Calculated properties

wolframite InTaO4 | r2SCAN | cell volume 145.1 Å³ | number of formula units Z 2
cubic BaF2 | r2SCAN+SOC | unit cell volume (Z = 4) 237.6 Å³
Mg3PdAu5Zn3 [Imm2] | r2SCAN | conventional cell volume (24 atoms) 387.4 Å³ | volume per atom 16.14 Å³
CoPtSi4 [P4/mmm] | PET-OMat-S (machine-learned potential) | unit cell volume (Z = 1) 86.48 Å³
Ca3PCl3 [Pm-3m, No. 221] | PET-OMat-S (machine-learned potential) | unit cell volume 186.4 Å³ | number of formula units Z 1
NbW3S7Se [Cm, No. 8] | r2SCAN+D3(BJ) | unit cell volume (Z = 2) 443.8 Å³
Eu2MgHfO6 [R3] | r2SCAN | unit-cell volume (hexagonal axes, Z = 3) 387.0 Å³
W2Mo [Fmmm, No. 69] | SOGGA | unit cell volume 186.1 Å³ | number of atoms in the cell 12 | volume per atom 15.51 Å³